First-principles data

AcNpO6Sc [P-31c, No. 163] was studied in r²SCAN+U, where its cell volume V equals 282.8 Å³ and its number of atoms in the cell equals 18. Within PET-OMAD-S (machine-learned potential), CdCu2S3SeSn [P1, No. 1] is found to have a unit cell volume of 171.5 Å³ and a number of formula units Z of 1. Within r²SCAN+rVV10, caesium calcium chloride [R-3c, No. 167] is found to have a cell volume (hexagonal axes, 30 atoms) of 926.7 Å³. TaMo2W3Al2 [C2] was studied in EAM (force field), where its unit cell volume equals 269.7 Å³ and its number of formula units Z equals 2.